Computed values

HSE run on Cu2CaSiO4 (#121) (remark: doubtful: it relaxed to a cell whose proportions differ from the given one's by over 8%) finished: volume of the conventional unit cell (16 atoms) = 193.1 Å³
HSE run on Ga4NPAs2 (#111) finished: volume of the conventional unit cell = 151.2 Å³, number of atoms in the cell = 8
PET-OMAD-S (machine-learned potential) run on B2 LiMg (Pm-3m) finished: volume of the conventional unit cell = 39.60 Å³, number of atoms in the cell = 2, volume per atom = 19.80 Å³
r2SCAN+rVV10 run on Zn2HgF6 (#60) finished: volume of the conventional unit cell (Z = 4) = 441.7 Å³
PET-MAD-S 1.6 (machine-learned potential) run on WCr3Ag2Sc2O16 (#115) finished: volume of the conventional unit cell = 305.5 Å³, number of formula units Z = 1
r²SCAN run on WCrP (Pnma) finished: volume of the conventional unit cell = 153.4 Å³, number of atoms in the cell = 12
r²SCAN run on CuNiGe (#129) finished: volume of the conventional unit cell (6 atoms) = 77.58 Å³
MACE-MPA-0 (machine-learned potential) run on ZrFe2Si2 (#139) finished: volume of the conventional unit cell = 139.5 Å³, number of atoms in the cell = 10